First-principles data

crystal, symmetry, theory, result
monoclinic Mo3Al2Ge4, C2, DFT-r2SCAN, single-crystal elastic constant C44 123 GPa; single-crystal elastic constant C55 112 GPa; single-crystal elastic constant C66 135 GPa; single-crystal elastic constant C15 3.1 GPa; single-crystal elastic constant C25 -2.6 GPa; single-crystal elastic constant C35 6.4 GPa
hexagonal HfCoSn, P-62m, DFT-r2SCAN, single-crystal elastic constant C11 253 GPa; single-crystal elastic constant C12 84.2 GPa; single-crystal elastic constant C13 121 GPa; single-crystal elastic constant C33 185 GPa; single-crystal elastic constant C44 111 GPa
orthorhombic Li6Sr3Ta2O11, Pmma, DFT-r2SCAN, single-crystal elastic constant C44 45.7 GPa; single-crystal elastic constant C55 61.6 GPa; single-crystal elastic constant C66 55.2 GPa
tetragonal La2YRh4As3, P-4m2, DFT-r2SCAN, single-crystal elastic constant C11 187 GPa; single-crystal elastic constant C12 91.8 GPa; single-crystal elastic constant C13 96.3 GPa; single-crystal elastic constant C33 165 GPa; single-crystal elastic constant C44 18.2 GPa; single-crystal elastic constant C66 81.5 GPa